DFT results

In2TiO5 (space group Pnma), N on O's site, site 4c at 0.44 0.25 0.68 / r2SCAN with HSE06 band edges / number of unpaired spins in charge state +3 0.00 / number of unpaired spins in charge state 0 1 / number of unpaired spins in charge state -1 0.00
La$_2$CoSnO$_6$ (space group P2$_1$/c) / r2SCAN+U / volume dependence of the magnetic moment, ∂ln m/∂ln V 0.02 / bulk modulus B 156 GPa